DFT results

tetragonal Mg2PbSb4Si (I-4) by PET-MAD-S 1.6+D3(BJ) (machine-learned potential) (remark: without LO-TO splitting) => highest optical phonon frequency at Γ 330 cm⁻¹
tetragonal Ba5Bi3O (I4/mcm) by r2SCAN+rVV10 => rms thermal displacement of Ba atoms parallel to c at 298 K 0.138 angstrom, rms displacement of Ba perpendicular to c at 298 K 0.122 angstrom, rms thermal displacement of Bi atoms parallel to c at 298 K 0.122 angstrom, rms displacement of Bi perpendicular to c at 298 K 0.113 angstrom, rms thermal displacement of O atoms parallel to c at 298 K 0.106 angstrom, rms displacement of O perpendicular to c at 298 K 0.123 angstrom
rhombohedral Nb3O24P6Sc (R3), electrons by r2SCAN + SOC (remark: The electrons are so heavy that they may hop rather than move in bands, which the calculation assumes) => S (600 K, doping 1e+18 cm⁻³) -774 μV/K, S (600 K, doping 1e+19 cm⁻³) -576 μV/K, S (600 K, doping 1e+20 cm⁻³) -377 μV/K, S (600 K, doping 1e+21 cm⁻³) -175 μV/K
orthorhombic Ca2Sn, N_Sn by r2SCAN with HSE06 band edges => ε(0/1+) − E_v 0.14 eV, donor ionization energy (0/1+) 0.26 eV
hexagonal CdGaSc (P-6m2) by PBEsol => bulk modulus 83 GPa
orthorhombic C2Ho2Re (Pnma), V_C^{0}, 4c site (0.32, 0.25, 0.05), under C-rich conditions by r2SCAN => E_f 1.61 eV
rhombohedral Ag2Mo2O8Pb (R-3m) by r2SCAN => ρ 6.272 g/cm3, mean NN distance 1.907 angstrom, unit cell dimension a 6.007 angstrom, cell parameter along the c axis 18.88 angstrom, mean Ag-site bond distance (CN = 4) 2.415 angstrom
rhombohedral B2MgO6Sr2 (R-3m), electrons by HSE06 + SOC => S (600 K, doping 1e+18 cm⁻³) -499 μV/K, S (600 K, doping 1e+19 cm⁻³) -304 μV/K, S (600 K, doping 1e+20 cm⁻³) -129 μV/K
monoclinic Bi14Mo5O36 (C2), V_O, 4c position, (x, y, z) = (0.12, 0.78, 0.02), growth chemical potentials minimizing the defect's E_form by r2SCAN with HSE06 band edges (remark: further charges may be stable) => formation energy for E_F in the middle of the band gap 0.02 eV
rhombohedral Cd3Cl8Mn (R-3m) by r2SCAN + SOC => anisotropy constant K 0.0005 MJ/m³
monoclinic Al2Ga3V4 (C2/m) by r2SCAN => V 3d partial density of states at the Fermi level per eV per V atom 0.47, Ga 4s partial density of states at the Fermi level per eV per Ga atom 0.024, Ga 4p partial density of states at the Fermi level per eV per Ga atom 0.11, Al 3p partial density of states at the Fermi level per eV per Al atom 0.071
NaCl(100) grown on CaIn2P2(10-12) by r2SCAN+rVV10 with HSE06 band edges => valence band lineup (NaCl measured from CaIn2P2) -4.42 eV, conduction band lineup (NaCl measured from CaIn2P2) 1.12 eV
trigonal NZr6 (P-31m), -0.5% uniaxial deformation along [11-20] by r2SCAN => unit cell dimension a 5.684 angstrom, cell parameter along the c axis 5.188 angstrom, ρ 6.443 g/cm3, mean NN distance 2.256 angstrom, minimum first-shell coordination distance d_min of Zr 2.252 angstrom, d_max from Zr to its first coordination shell 2.259 angstrom
SmPtGa (Pnma) by anisotropic Eliashberg theory in r2SCAN => anisotropic Eliashberg T_c (r2SCAN) 1.4 K
orthorhombic BLa2Pt8 (Amm2) by r2SCAN => modulus of elasticity in shear 61.0 GPa, elastic modulus 164 GPa, Poisson ratio (ν) 0.35, ρ 15.6 g/cm3, modulus of hydrostatic compression 177 GPa, elastic anisotropy index Aᵁ 0.60
orthorhombic Ni3Rh2Y (Cmmm) by r2SCAN => V_zz(Y) 5.48 ×10²¹ V/m², Y quadrupolar asymmetry parameter η_Q 0.48, V_zz(Rh) -2.86 ×10²¹ V/m², Rh quadrupolar asymmetry parameter η_Q 0.02
orthorhombic CaMgSi (Pnma), N_Si by r2SCAN with HSE06 band edges => ε(0/1+) − E_v 0.08 eV, donor ionization energy (0/1+) 0.21 eV
hexagonal Ga3Ge2O10Pr3S3 (P-62c), geometry: r2SCAN by DD-r2SCANH (remark: 4f levels left out) => calculated band gap E_g 5.54 eV
orthorhombic AgCuS (Pnma), Mg_Cu by HSE06 (remark: further charges may be stable) => ε(1-/1+) − E_v 1.05 eV, E_c − ε(1-/1+) 0.17 eV
PbO2 (Pnnm) by r2SCAN => net magnetic moment μ 0.00 μ_B/atom
monoclinic LiH4PCO3 (P2_1/c) by M06 => calculated band gap E_g 8.10 eV
tetragonal Cu3GaPd12 (P4/mmm) by r2SCAN => interband imaginary permittivity ε″ at 0.5 eV 99, interband imaginary permittivity ε″ at 0.75 eV 49, interband imaginary permittivity ε″ at 1 eV 37, interband imaginary permittivity ε″ at 1.25 eV 28, interband imaginary permittivity ε″ at 1.5 eV 24, interband imaginary permittivity ε″ at 2 eV 17
I2Mg2Se, sheet by TASK => conduction band minimum below the vacuum level 1.97 eV
orthorhombic B4MoSc (Pbam), H_i by the study of a defect (r2SCAN+rVV10, against HSE06's band edges) => defect formation energy at mid-gap under the most favorable growth conditions 1.65 eV
GaAs0.9375P0.0625/Al0.8125Ga0.1875As on Al0.8125Ga0.1875As(001) by HSE06 + SOC => conduction band lineup (Al0.8125Ga0.1875As measured from GaAs0.9375P0.0625) 0.188 eV, valence band lineup (GaAs0.9375P0.0625 measured from Al0.8125Ga0.1875As) 0.470 eV, calculated band gap E_g of GaAs0.9375P0.0625 1.32 eV, calculated band gap E_g of Al0.8125Ga0.1875As 1.98 eV
monoclinic CuS4Y2 (P2_1/c) by r2SCAN => distance to the convex hull 60 meV per atom, E_coh 5.17 eV atom⁻¹, ρ 4.43 g/cm3
cubic La3Sn (Pm-3m) by r2SCAN (remark: the magnetic order is undecided) => net magnetic moment μ 0.20 μ_B/atom
CaAgGa2Si (Imm2) by HSE06 => density of states N(E) averaged over approximately E_F ± 0.2 eV 0.175 states/eV per atom
PtHg4 (Im-3m) by r2SCAN + SOC (remark: The undoped crystal's own electrons and holes change the coefficient by 10 μV/K or more up to 10²¹ per cm³ at 300 K, up to 10²¹ at 600 K and up to 10²¹ at 900 K, and the second set's often at heavier doping and lower temperature too. Those values hang on the overlap, and on giving electrons and holes the same relaxation time. HSE06 gives these bands no gap) => thermoelectric power of the undoped crystal at room temperature with density-of-states scattering 3 μV/K, thermoelectric power of the undoped crystal at 600 K with density-of-states scattering 6 μV/K, thermoelectric power of the undoped crystal at 900 K with density-of-states scattering 3 μV/K
tetragonal GaLaNi2Sb (P4/nmm) by r2SCAN => interband imaginary permittivity ε″ at 3 eV 9.0, interband imaginary permittivity ε″ at 5 eV 8.4
orthorhombic GaPS2Se2 (P222) by r2SCAN+rVV10 and r2SCAN => Fröhlich coupling constant α for holes 1.01, stabilisation energy of the hole polaron 40 meV, m_pol (holes) 1.4 m₀, mean energy of the longitudinal polar phonons 39 meV
PtSe2(0001) contact on cubic ZnS(111)A by r2SCAN+rVV10 with HSE06 band edges (remark: this method failed a lab check: a barrier's change between two metals on one substrate) => electron barrier height 2.71 eV, hole barrier height 0.69 eV